Simulation summary

* h-WO3 (space group P6/mmm): DFT (PBEsol) volume of the conventional unit cell (12 atoms) 180.8 Å³
* orthorhombic K2Au2I3Br3 (space group Fmm2): DFT (PBE) volume of the conventional unit cell 1609 Å³, number of formula units Z 4
* WN (space group P63/mmc): DFT (PBEsol) volume of the conventional unit cell (Z = 2) 39.88 Å³, volume per atom 9.969 Å³
* monoclinic ordered GeSe0.5Te0.5 (space group Cm): r2SCAN+rVV10 volume of the conventional unit cell 864.3 Å³, number of atoms in the cell 32
* Ba2CuAuAs2 (space group P-3m1): HSE06 hybrid DFT volume of the conventional unit cell 319.4 Å³, number of atoms in the cell 12
* ferroelectric LiNbO3 (space group R3c): revPBE volume of the conventional unit cell (hexagonal axes) 336.2 Å³, number of formula units Z 6, volume per atom 11.21 Å³
* cubic Ni9Pd2B10 (space group Pm-3m): r2SCAN meta-GGA volume of the conventional unit cell (Z = 2) 380.9 Å³
* orthorhombic K2NaAlAs2 (space group Ibam): r2SCAN+rVV10 volume of the conventional unit cell 638.4 Å³, number of formula units Z 4
* rhombohedral BaTa2As2O11 (space group R-3m): DFT-LDA volume of the conventional unit cell (hexagonal axes) 723.4 Å³, number of atoms in the cell 48
* tetragonal TiVGe (space group P4/nmm): r2SCAN meta-GGA volume of the conventional unit cell (Z = 2) 90.06 Å³
* orthorhombic ordered AlP0.25As0.75 (space group Pmm2): LAK volume of the conventional unit cell (8 atoms) 182.4 Å³
* monoclinic BaW2O6 (space group C2/m): r2SCAN+U volume of the conventional unit cell 281.9 Å³, number of atoms in the cell 18, volume per atom 15.66 Å³